Calculated properties

Crystal & Symmetry & System & Functional & Remark & Result \\
\hline
Mg5AlSn4 & P4/mmm & - & r2SCAN meta-GGA & - & real dielectric function ε1(633 nm) -14; ε2 at 633 nm 34 \\
CdI & P-3m1 & - & DD-RSH-CAM with spin-orbit coupling & - & calculated bandgap 3.09 eV \\
CrTaC2 & P4/mmm & (110) surface plane, 6.5 Å thick film & DFT-LDA & doubtful & net magnetization 0.04 μB per atom \\
ordered Cd0.4Zn0.6S0.2Se0.8 & R3m & - & PET-OMat-S+D3(BJ) (machine-learned potential) & - & min. optical phonon freq. at Γ (imag. as negative) 26.88 1/cm \\
K3VO2(SO4)2 & P2_1 & n-type carriers & r²SCAN + SOC & The electrons are so heavy that they may hop rather than move in bands, which the calculation assumes & maximum power factor per unit relaxation time (PF/τ) at 300 K 0.30 ×10¹⁰ W/(m K² s); maximum power factor per unit relaxation time (PF/τ) at 600 K 0.39 ×10¹⁰ W/(m K² s); maximum power factor per unit relaxation time (PF/τ) at 900 K 0.39 ×10¹⁰ W/(m K² s) \\
C6H6O7 & P2_12_12_1 & - & r²SCAN+D3(BJ) & - & longest O–neighbour distance in the first coordination sphere 1.426 Å \\
Tl2TcBr4Cl2 & C2/m & - & HSE06 hybrid DFT & - & calculated bandgap 2.45 eV \\
CaLaAgAu & F-43m & - & r2SCAN meta-GGA & - & optical absorption per unit volume of a small spherical particle in water between 400 and 700 nm 32 μm²/μm³; optical absorption per unit volume of a small spherical particle in water between 700 and 1350 nm 9.1 μm²/μm³ \\
Ag4Zn2Ga5 & C2/m & (001) surface plane, 12.6 Å thick film & r2SCAN meta-GGA & - & surface energy 0.91 J m-2 \\
tetragonal Zr2Ni(101) on a tetragonal copper gallium diselenide (101) substrate & - & - & r²SCAN+rVV10 & - & shortest interatomic distance across the interface 2.26 Å; potential step due to the interface dipole -1.00 eV \\
NdNi4Cu & Cmmm & - & r2SCAN meta-GGA & 4f moments left out; the magnetic order is undecided & largest atom-resolved magnetic moment 0.27 Bohr magnetons; Js 0.11 T; magnitude of the spin polarization at the Fermi level 39 %; energy by which FM order is favored over the best competing order 1 meV per magnetic atom \\
HfMoSb4 & Cm & - & r2SCAN meta-GGA & - & E_f -0.24 eV atom⁻¹ \\